DFT results

Within r²SCAN, Li5FeN3 (#9) is found to have an average volume per atom of 9.0 Å³ per atom.
HfZr2CN2 (P3m1) was studied in PBEsol, where its intrinsic resistivity at 300 K equals 13.7 micro-ohm cm.
An ultrathin sheet of 2H-PbI2 (2 ML) was studied in LDA, where its cleaving energy equals 0.17 J/m^2.
Within PBE, Eu2AlF7 (#12) is found to have a formation energy per atom of -3.63 eV atom⁻¹.
Within r²SCAN, Tm3ScNi8Sn4 (#221) is found to have an average volume per atom of 15.8 Å³ per atom.
InSb was studied in r²SCAN+rVV10, where its formation energy per atom equals -0.20 eV atom⁻¹. Experiment gives it a formation enthalpy of -30.5 kJ/mol (zincblende, 300 K).
Within r²SCAN+rVV10, Hf2InN (#194) is found to have a net magnetization of 0.00 Bohr magnetons per atom.
CaAl2Si2-type BaMg2As2 (#164) was studied in r²SCAN+rVV10, where its net magnetization equals 0.00 Bohr magnetons per atom.
Within r²SCAN, for the best-conducting or the mean polarisation, TaO2 (#141) is found to have an energy ħω_pl of the lowest plasma resonance (highest-conductivity or mean polarisation) of 2.88 eV.
Within vdW-DF-C09, rock-salt BaSe (Fm-3m) (-1.5% uniaxial strain along [110], other dimensions held) is found to have a hole effective mass (harmonic mean over directions) of 0.508 m_e, a ΔE vs. the undeformed cell of 1.868 meV per atom and a uniaxial stress σ (positive in tension) of -1.147 GPa.
SnGeI4 (#4) was studied in HSE06+D3, where its calculated smallest direct band-gap energy Eg,dir equals 1.67 eV, its calculated electronic band gap Eg with SOC included equals 1.51 eV, its theoretical density equals 5.18 g/cm3 and its formation energy with respect to competing phases equals 45 meV per atom.
Within r²SCAN, from the optical spectrum, BiPtSe (#198) is found to have a plasma frequency of the conduction electrons of 3.42 eV.